Within r2SCAN+rVV10, amorphous silicon aluminum zirconium oxynitride (Si0.81Al0.12Zr0.07O0.496N0.963) (remark: a learned potential made the glass) is found to have a specific heat capacity in the harmonic approximation at 100 K of 0.179 kJ/(kg K), a specific heat capacity in the harmonic approximation at 150 K of 0.323 kJ/(kg K), a specific heat capacity in the harmonic approximation at 200 K of 0.453 kJ/(kg K), a specific heat capacity in the harmonic approximation at 250 K of 0.566 kJ/(kg K), a specific heat capacity in the harmonic approximation at 300 K of 0.661 kJ/(kg K) and a specific heat capacity in the harmonic approximation at 400 K of 0.803 kJ/(kg K).

Within GGA-PBEsol, the strontium calcium silver arsenide SrCaAgAs in #216 is found to have a min. optical phonon freq. at Γ (imag. as negative) of 75.81 1/cm.

Within r²SCAN, the scandium ruthenium silicide Sc2Ru3Si in #194 is found to have a m(Sc) of -0.10 μ_B and a m(Ru) of 0.69 μ_B.

the Ti-In compound Ti5In in #189 (+0.5% biaxial strain in the (0001) plane) was studied in SevenNet-l3i5 (machine-learned potential), where its volume per atom equals 18 Å^3/atom.

Within SevenNet-0 (machine-learned potential), ScPt2In in Cmcm is found to have a bulk modulus K of 148 GPa.

the indium titanium vanadium bromide InTiVBr6 in #5 was studied in HSE, where its theoretical E_gap equals 1.9 eV.

Within HSE, the N-Si pair (N_O–Si_La) in hexagonal lanthanum oxide is found to have a (3+/2+) thermodynamic transition level above the valence band edge of 2.00 eV, a (3+/2+) thermodynamic transition level below the conduction band edge of 3.31 eV, a (2+/0) thermodynamic transition level above the valence band edge of 2.10 eV, a (2+/0) thermodynamic transition level below the conduction band edge of 3.21 eV, a (0/2-) thermodynamic transition level above the valence band edge of 4.74 eV and a (0/2-) thermodynamic transition level below the conduction band edge of 0.57 eV.

the lanthanum silver telluride LaAg8Te6 in #148 was studied in r2SCAN+rVV10 (remark: metallic, and in good metals electrons carry most of the heat), where its K/G equals 2.60, its longitudinal wave velocity equals 2.59 km s⁻¹, its transverse sound velocity equals 1.31 km s⁻¹, its Debye velocity equals 1.47 km s⁻¹, its T_Debye equals 147 K and its amorphous limit of the lattice thermal conductivity equals 0.33 W m⁻¹ K⁻¹.

Pt2AlSi in P4mm was studied in r²SCAN, where its mean Bader basin volume V_Bader of Pt equals 21.8 Å³, its mean Bader basin volume V_Bader of Al equals 4.9 Å³ and its mean Bader basin volume V_Bader of Si equals 10.4 Å³.

Within PBE0, the La-Si pair (La_Zr–Si_Zr) in baddeleyite (zirconia) (remark: the host may rearrange around La_Zr–Si_Zr(+1)) is found to have an E_bind (La_Zr^{×} + Si_Zr^{•} → (La_Zr-Si_Zr)^{•}, > 0 is attractive) of 0.87 eV.

Within r2SCAN with HSE06 band edges, a Mg-site vacancy in magnesium chromate in #63 (remark: further charges may be stable) is found to have a zero-phonon line for electron capture in charge state -1 of 2.21 eV, a relaxation energy for electron capture in charge state -1 of 0.58 eV, an average phonon energy for electron capture in charge state -1 of 76 meV, a lower bound on the Huang–Rhys factor S for electron capture in charge state -1 of 7.6, a classical NMP barrier (e⁻ capture, initial charge state -1) of 1.16 eV and an emission peak energy for radiative electron capture in charge state -1 of 1.63 eV.

Sr2Cu3O4I2 in I4/mmm was studied in r2SCAN+U, where its energy above the convex hull equals 12 meV atom⁻¹, its crystallographic density Dx equals 5.13 g/cm³ and its heat of formation with spin-orbit effects included equals -1.556 eV per atom.

Cs3Y2I9 in C2/c was studied in HSE, where its theoretical E_gap equals 3.7 eV.

CuAsTeO6 in #163 was studied in r²SCAN, where its vibrational free energy at 50 K equals 69 meV atom⁻¹, its vibrational free energy at 100 K equals 67 meV atom⁻¹, its vibrational free energy at 200 K equals 57 meV atom⁻¹, its vibrational free energy at 298 K equals 40 meV atom⁻¹, its vibrational free energy at 600 K equals -47 meV atom⁻¹ and its vibrational free energy at 1000 K equals -216 meV atom⁻¹.

Within r2SCAN+rVV10 with HSE06 band edges, P63/mmc NiSb(10-10) on P4/nmm NaMgAs(001) (remark: this method failed a lab check: a barrier's change between two metals on one substrate) is found to have a φBn of 1.24 eV and a φBp of 0.52 eV.

GaLuO3 in P2/m was studied in r²SCAN, where its theoretical E_gap equals 2.2 eV.

Within r²SCAN, the chromium platinum boride Cr2Pt6B in #225 is found to have an absorption cross section per unit volume of a small sphere in water from 400 to 700 nm of 13 μm²/μm³ and an absorption cross section per unit volume of a small sphere in water from 700 to 1350 nm of 4.5 μm²/μm³.

the Pt-Au compound PtAu3 in #12 (+2.4% biaxial strain in the (001) plane) was studied in SG4, where its average Fermi velocity equals 7.663 10⁵ m/s, its energy relative to the unstrained structure equals 6.748 meV atom⁻¹ and its avg. in-plane stress (+ = tension) equals 2.738 GPa.

Within r²SCAN, the vanadium ruthenium germanide V2Ru2Ge in #166 is found to have a ħω_p (intraband, unscreened) of 4.09 eV, an energy of the lowest plasmon mode of 20.01 eV, a fraction of incident sunlight absorbed by an opaque specimen of 43 %, a visible light transmittance of a 10 nm film of 11 %, a hyperbolic spectral bandwidth Δ(ħω) of 0.00 eV and an interband ε2 averaged over 800–2500 nm of 26.

Cs3TlTe2O8 in #164 was studied in HSE, where its theoretical minimum direct band gap equals 4.38 eV, its theoretical band gap including spin-orbit coupling equals 3.85 eV and its theoretical smallest same-k valence-to-conduction gap with SOC equals 4.34 eV.

Al2AsSb in Pmn21 (at 3 GPa) was studied in GGA-PBEsol, where its min. optical phonon freq. at Γ (imag. as negative) equals 31.07 1/cm, its isotropic average of the lattice thermal conductivity tensor at 300 K equals 18.41 W m⁻¹ K⁻¹ and its mean κ_lat of the monoisotopic crystal at T = 300 K equals 18.60 W m⁻¹ K⁻¹.

Within HSE, AcHgIO6 in #149 is found to have a theoretical E_gap of 3.1 eV.

Within r2SCAN with spin–orbit coupling, the copper hafnium selenide Cu2HfSe3 in #11 is found to have a spin splitting of the valence band of 0.00 meV, a coefficient α of the SOC-induced valence-band spin splitting of 0.00 eV Å, a magnitude of the conduction-band spin splitting of 0.00 meV and a spin-splitting parameter α of the conduction band of 0.00 eV Å.

the scandium indium oxide Sc2In4O9 in #165 was studied in HSE06 with spin-orbit coupling, where its signed inversion gap at the HSE06 level (positive if normal, negative if inverted) equals 4.18 eV, its energy gap Eg from HSE06 with spin-orbit interaction equals 4.06 eV and its HSE06 topological band gap equals 0.00 eV.